Task: estimate the r²SCAN with spin–orbit coupling result for ZrFeRh₄Zn₂ [#123].
Answer: magnetic anisotropy constant -0.47 MJ/m³, magnetic anisotropy energy -0.33 meV per magnetic atom and spin magnetisation 0.44 T

Q: What does r²SCAN with spin–orbit coupling give for Co4Ir3 [I4/mmm]?
A: The magnetic anisotropy constant is 14.6 MJ/m³ and the magnetic anisotropy energy is 2.0 meV per magnetic atom.

Task: estimate the r²SCAN with spin–orbit coupling result for KNaFeO₃ [#15].
Answer: magnetic anisotropy constant 0.98 MJ/m³ and magnetic anisotropy energy 0.50 meV per magnetic atom

Task: estimate the r²SCAN with spin–orbit coupling result for YMnGa₂ [#63].
Answer: magnetic anisotropy constant 0.24 MJ/m³, magnetic anisotropy energy 0.11 meV per magnetic atom, magnetic anisotropy field 1.2 T, magnetic hardness parameter 1.04, bound on the energy product 56 kJ/m³ and spin magnetisation 0.53 T

Task: estimate the r²SCAN with spin–orbit coupling result for TiTaFe2 [P4/mmm].
Answer: magnetic anisotropy constant 1.06 MJ/m³, magnetic anisotropy energy 0.18 meV per magnetic atom, magnetic anisotropy field 11 T, magnetic hardness parameter 4.85, bound on the energy product 11 kJ/m³ and spin magnetisation 0.24 T

Q: What does r²SCAN with spin–orbit coupling give for Ti2CrPt [P4/mmm]?
A: The magnetic anisotropy constant is -0.55 MJ/m³, the magnetic anisotropy energy is -0.20 meV per magnetic atom and the spin magnetisation is 0.06 T.

Q: What does r²SCAN with spin–orbit coupling give for AgMn(IO₃)₄ [#2]?
A: The magnetic anisotropy constant is 0.53 MJ/m³ and the magnetic anisotropy energy is 0.85 meV per magnetic atom.

Q: What does r²SCAN with spin–orbit coupling give for BaFeZnGa2 [P4/mmm]?
A: The magnetic anisotropy constant is 0.055 MJ/m³ and the magnetic anisotropy energy is 0.037 meV per magnetic atom.

Task: estimate the r²SCAN with spin–orbit coupling result for MnAu₅Bi [#123].
Answer: magnetic anisotropy constant -0.56 MJ/m³ and magnetic anisotropy energy -0.49 meV per magnetic atom

Q: What does r²SCAN with spin–orbit coupling give for CrNb3Se6 [P6322]?
A: The magnetic anisotropy constant is -0.49 MJ/m³, the magnetic anisotropy energy is -0.62 meV per magnetic atom and the spin magnetisation is 0.17 T.

Q: What does r²SCAN with spin–orbit coupling give for KHgCrF6 [P-31c]?
A: The magnetic anisotropy constant is 0.043 MJ/m³ and the magnetic anisotropy energy is 0.040 meV per magnetic atom.

Task: estimate the r²SCAN with spin–orbit coupling result for MgScCrS4 [Imma].
Answer: magnetic anisotropy constant 0.015 MJ/m³ and magnetic anisotropy energy 0.013 meV per magnetic atom

Q: What does r²SCAN with spin–orbit coupling give for TaCo₂Rh [#123]?
A: The magnetic anisotropy constant is 2.72 MJ/m³, the magnetic anisotropy energy is 0.44 meV per magnetic atom, the magnetic anisotropy field is 17 T, the magnetic hardness parameter is 4.55, the bound on the energy product is 33 kJ/m³ and the spin magnetisation is 0.41 T.

Q: What does r²SCAN with spin–orbit coupling give for VFeRhGa [#216]?
A: The magnetic anisotropy constant is -0.50 MJ/m³ and the magnetic anisotropy energy is -0.16 meV per magnetic atom.

Task: estimate the r²SCAN with spin–orbit coupling result for Li₄BiMnO₆ [#5].
Answer: magnetic anisotropy constant 0.026 MJ/m³ and magnetic anisotropy energy 0.019 meV per magnetic atom

Q: What does r²SCAN with spin–orbit coupling give for Ti₂Fe₃Sn₂ [#160]?
A: The magnetic anisotropy constant is 0.78 MJ/m³.

Task: estimate the r²SCAN with spin–orbit coupling result for Ti₄NbCo₃ [#47].
Answer: magnetic anisotropy constant 0.051 MJ/m³, magnetic anisotropy energy 0.012 meV per magnetic atom and spin magnetisation 0.15 T

Q: What does r²SCAN with spin–orbit coupling give for Na₃MnGa₃O₈ [#166]?
A: The magnetic anisotropy constant is 0.085 MJ/m³ and the magnetic anisotropy energy is 0.085 meV per magnetic atom.

Task: estimate the r²SCAN with spin–orbit coupling result for Ti₂MoMn₃ [#123].
Answer: magnetic anisotropy constant -0.13 MJ/m³, magnetic anisotropy energy -0.062 meV per magnetic atom and spin magnetisation 0.12 T

Q: What does r²SCAN with spin–orbit coupling give for TiMnPtGa [F-43m]?
A: The magnetic anisotropy constant is -3.48 MJ/m³ and the magnetic anisotropy energy is -1.3 meV per magnetic atom.

Q: What does r²SCAN with spin–orbit coupling give for HfZrCo₂ [#123]?
A: The magnetic anisotropy constant is -0.46 MJ/m³, the magnetic anisotropy energy is -0.094 meV per magnetic atom and the spin magnetisation is 0.34 T.

Q: What does r²SCAN with spin–orbit coupling give for RaSr3Mn4O12 [P-6m2]?
A: The magnetic anisotropy constant is -0.19 MJ/m³ and the magnetic anisotropy energy is -0.071 meV per magnetic atom.

Task: estimate the r²SCAN with spin–orbit coupling result for Ni₄Pt₃ [#139].
Answer: magnetic anisotropy constant -0.71 MJ/m³, magnetic anisotropy energy -0.099 meV per magnetic atom and spin magnetisation 0.51 T

Q: What does r²SCAN with spin–orbit coupling give for Ti₅VGa₂ [#115]?
A: The magnetic anisotropy constant is -0.061 MJ/m³ and the magnetic anisotropy energy is -0.048 meV per magnetic atom.